Simulation summary

| formula | symmetry | system | method | remark | top zone-centre optical mode [cm-1] |
|---|---|---|---|---|---|
| ClF2Rb | C2/m, #12 | - | PBEsol | without LO-TO splitting | 459 |
| AgCuInSc | F-43m, #216 | - | PBEsol | without LO-TO splitting | 215 |
| Ag3AsO4 | R3c, #161 | - | r2SCAN | without LO-TO splitting | 799 |
| AuBiO6Sr2 | C2/m, #12 | +1.6% biaxial strain in the (010) plane, other dimensions held | r2SCAN | without LO-TO splitting | 652 |
| Ge3S2Sn2Te3 | Cm, #8 | - | PBEsol | without LO-TO splitting | 231 |